{"formula": "BaS3Ti", "sg": "Pm-3m, #221", "xc": "MACE-MPA-0 (machine-learned potential)", "cell volume (5 atoms) [Å³]": 112.1}
{"formula": "BiCoO4", "sg": "P2/c, #13", "xc": "r²SCAN+U", "cell volume [Å³]": 130.2, "number of atoms in the cell": 12}
{"formula": "Zr5CuSn3", "sg": "P63/mcm", "xc": "DFT-PBEsol", "cell volume [Å³]": 369.7, "number of formula units Z": 2, "volume per atom [Å³]": 20.54}
{"formula": "ordered W0.5Mo0.5Si2", "sg": "C2/m, #12", "xc": "DFT-PBEsol", "cell volume [Å³]": 160.0, "number of atoms in the cell": 12, "volume per atom [Å³]": 13.33}
{"formula": "Ag15Gd4In5", "sg": "Cm, #8", "xc": "DFT-r2SCAN", "cell volume (48 atoms) [Å³]": 984.5}
{"formula": "CeCl6Rb2", "sg": "Fm-3m, #225", "xc": "DFT-PBE", "cell volume (36 atoms) [Å³]": 1227, "volume per atom [Å³]": 34.08}
{"formula": "S2SeTe3Zn6", "sg": "Cm, #8", "xc": "DFT-PBEsol", "cell volume (24 atoms) [Å³]": 573.6, "volume per atom [Å³]": 23.90}
{"formula": "AlCrO6Y2", "sg": "P2_1/c, #14", "xc": "r²SCAN+U", "cell volume [Å³]": 211.8, "number of formula units Z": 2, "volume per atom [Å³]": 10.59}
{"formula": "hexagonal FeTe", "sg": "P6_3/mmc, #194", "xc": "DFT (LDA)", "cell volume (4 atoms) [Å³]": 68.04}
{"formula": "K2LiNaSe4Zn2", "sg": "C222, #21", "xc": "DFT-HSE06", "cell volume [Å³]": 500.0, "number of formula units Z": 2, "volume per atom [Å³]": 25.00}
{"formula": "CdPb2S2Se", "sg": "P1, #1", "xc": "MS1", "cell volume (Z = 1) [Å³]": 164.3, "volume per atom [Å³]": 27.39}
{"formula": "Au4MnPd3", "sg": "Immm, #71", "xc": "DFT-PBEsol", "cell volume [Å³]": 250.3, "number of atoms in the cell": 16}
{"formula": "Ag2CO3", "sg": "P21/m", "xc": "SevenNet-0 (machine-learned potential)", "cell volume [Å³]": 162.3, "number of atoms in the cell": 12}
{"formula": "GaSc2Te", "sg": "P6_3/mmc, #194", "xc": "DFT-r2SCAN", "cell volume [Å³]": 185.8, "number of formula units Z": 2}
{"formula": "NiPt3", "sg": "R-3m, #166", "xc": "DFT-r2SCAN", "cell volume (hexagonal axes) [Å³]": 173.1, "number of formula units Z": 3, "volume per atom [Å³]": 14.42}
{"formula": "Na2O4SnZn", "sg": "P1, #1", "xc": "MACE-MPA-0+D3(BJ) (machine-learned potential)", "cell volume (Z = 3) [Å³]": 279.0}
{"formula": "Ag3CHf", "sg": "Pm-3m, #221", "xc": "MACE-MPA-0 (machine-learned potential)", "cell volume [Å³]": 83.77, "number of formula units Z": 1}
{"formula": "TiNi2B4", "sg": "Immm", "xc": "DFT-r2SCAN", "cell volume (Z = 2) [Å³]": 114.7, "volume per atom [Å³]": 8.190}
{"formula": "Te2V", "sg": "P6_3mc, #186", "xc": "HSE06+D3(BJ)", "remark": "doubtful", "cell volume (6 atoms) [Å³]": 144.5}
{"formula": "GeBi2SeTe3", "sg": "Imm2", "xc": "DFT-PBEsol", "cell volume (14 atoms) [Å³]": 445.1}
{"formula": "Al6CeZn3", "sg": "P-6m2, #187", "xc": "DFT-r2SCAN", "cell volume [Å³]": 178.4, "number of formula units Z": 1}
{"formula": "AgInSc", "sg": "Pm, #6", "xc": "r²SCAN+SOC", "cell volume [Å³]": 62.55, "number of formula units Z": 1}
{"formula": "IrLiLu2O6", "sg": "P2_1/c, #14", "xc": "DFT-r2SCAN", "cell volume (Z = 2) [Å³]": 218.6}
{"formula": "Ca2IO6Tl", "sg": "R3, #146", "xc": "DFT-PBEsol", "cell volume (hexagonal axes) [Å³]": 460.0, "number of atoms in the cell": 30}
{"formula": "NiWO4", "sg": "P21/c", "xc": "r²SCAN+U", "cell volume (12 atoms) [Å³]": 131.0}
{"formula": "ZrAu5Ag2", "sg": "I4/mmm", "xc": "DFT-r2SCAN", "cell volume [Å³]": 287.6, "number of formula units Z": 2, "volume per atom [Å³]": 17.98}
{"formula": "ordered Mg0.75Zn0.25O", "sg": "I4/mmm, #139", "xc": "r²SCAN+rVV10", "cell volume (16 atoms) [Å³]": 149.4}
{"formula": "C3Se2Y6", "sg": "C2/m, #12", "xc": "DFT-r2SCAN", "cell volume [Å³]": 471.9, "number of formula units Z": 2}
{"formula": "LiSbSe2", "sg": "P3m1, #156", "xc": "DFT-PBEsol", "cell volume [Å³]": 112.1, "number of atoms in the cell": 4}
{"formula": "ordered SrHf0.5Zr0.5O3", "sg": "P4/mmm, #123", "xc": "DFT (LDA)", "cell volume (10 atoms) [Å³]": 135.5, "volume per atom [Å³]": 13.55}
{"formula": "NSc6Sn2", "sg": "Fm-3m, #225", "xc": "HSE12", "cell volume (36 atoms) [Å³]": 719.3, "volume per atom [Å³]": 19.98}
{"formula": "Ti", "sg": "Fm-3m", "xc": "CHGNet 0.3.0 (machine-learned potential)", "cell volume [Å³]": 69.74, "number of atoms in the cell": 4}